DFT results

Tl3InAt4 (space group I4/mmm, No. 139); r²SCAN+rVV10; effective mass of electrons 0.25 m₀
C4HN5 (space group P21/c, No. 14), +1.5% uniaxial strain parallel to [100]; rVV10; effective mass of electrons 2.66 m₀
ZnNbVO6 (space group Cm, No. 8), -2% uniaxial strain parallel to [100]; r2SCAN meta-GGA (remark: doubtful); effective mass of electrons 2.51 m₀
K3Ce3PaSe8 (space group R-3m, No. 166); r²SCAN+rVV10; effective mass of electrons 24.00 m₀
ZrV3O9 (space group Cc, No. 9); r²SCAN+U; effective mass of electrons 1.30 m₀
Sr2Fe2O5 (space group Pbam, No. 55); r²SCAN+U; effective mass of electrons 5.80 m₀
dimorphite (tetraarsenic trisulfide); r²SCAN+rVV10; effective mass of electrons 1.40 m₀
KDy2Cl7 (space group P21/c, No. 14); r²SCAN+rVV10; effective mass of electrons 2.10 m₀